Calculated properties

According to DFT (r2SCAN), tetragonal molybdenum monoboride has an EFG V_zz (Mo) of 0.90 ×10²¹ V/m², a (V_xx − V_yy)/V_zz at the Mo site of 0.81, a Mo quadrupolar coupling constant C_Q (absolute value) of 0.478 MHz, a highest NQR transition frequency for Mo of 0.130 MHz, an EFG V_zz (B) of -0.27 ×10²¹ V/m² and a (V_xx − V_yy)/V_zz at the B site of 0.16.